| Formula | Space group | System | Theory | Remark | Result |
|---|---|---|---|---|---|
| Sn3O4 | Pbam, no. 55 | - | HSE06 with spin–orbit coupling | - | undoped electrical conductivity over relaxation time along the a axis at 900 K 8.6e-05 ×10¹⁸ per Ω m s; σ_bb/τ at zero doping and T = 900 K 0.00014 ×10¹⁸ per Ω m s; conductivity-to-relaxation-time ratio (undoped, c direction, 900 K) 0.00059 ×10¹⁸ per Ω m s |
| Au4Si | I-42m, no. 121 | - | SG4 | - | mean atomic volume 17.4 Å3/atom |
| AuGeTe | Pmn21, no. 31 | - | DFT (r2SCAN) | - | mass per unit volume 8.22 g cm⁻³; energy above the convex hull of competing phases 34 meV atom⁻¹; cohesive energy per atom 3.23 eV per atom; electronic density of states at the Fermi level N(E_F) 0.33 per eV per atom |
| In4Pt5Pd3 | P-1, no. 2 | - | DFT (r2SCAN) | - | density of states within about 0.4 eV of the Fermi energy 0.325 states/eV per atom; maximum zone-centre phonon frequency ω_max of the modelled cell 188.7 cm^-1; alloy formation enthalpy from the C2/m parent compounds Pd2In and Pt2In -22.49 meV atom⁻¹ |
| AlAg3La6 | P21/m, no. 11 | - | DFT (r2SCAN) | - | theoretical energy gap 0.00 eV |
| cyclodecasulfur (S) | - | - | HSE06+D3 | - | net spin moment 0.00 μB per atom |
| Na2PuSe3 | C2/m | - | r2SCAN+rVV10 | - | mean atomic volume 25.5 Å3/atom |
| Ba2MgUO6 | Fm-3m | electrons | r2SCAN with spin–orbit coupling | The undoped crystal's own electrons and holes change the coefficient by 10 μV/K or more up to 10¹⁸ per cm³ at 900 K, and the second set's often at heavier doping and lower temperature too. Those values hang on the gap, and on giving electrons and holes the same relaxation time. r2SCAN usually makes a gap too narrow. HSE06 gives these bands a gap of 3.63 eV; The electrons are so heavy that they may hop rather than move in bands, which the calculation assumes | thermoelectric power at 600 K and a carrier density of 1e+18 cm⁻³ -820 μV/K; thermoelectric power at 600 K and a carrier density of 1e+19 cm⁻³ -621 μV/K; thermoelectric power at 600 K and a carrier density of 1e+20 cm⁻³ -422 μV/K |